DFT results

According to r2SCAN+rVV10, a film of P6₃/mmc AuSn(10-11) on R-3m KPrTe₂(10-14) (remark: this method failed a lab check: work of separation) has a work of separation W_sep of 0.751 J/m².